[SevenNet-l3i5 (machine-learned potential)] MoNb7Ti4 [No. 139]: B0 = 149 GPa
[r²SCAN] Cu2SiSe3 [No. 9]: B0 = 72 GPa
[r²SCAN+U] GaFeCdSrO5 [No. 19]: B0 = 141 GPa
[r²SCAN] SrLaIn4 [Imm2]: B0 = 48 GPa
[r²SCAN+rVV10] WSn2O5 [No. 14]: B0 = 33 GPa
[r²SCAN] ordered Ba0.875Sr0.125 [No. 225]: B0 = 8 GPa
[r²SCAN+rVV10] NiSO3·5H2O [No. 1]: B0 = 40 GPa
[GGA-PBEsol] Ni3Co4Ru [No. 25]: B0 = 245 GPa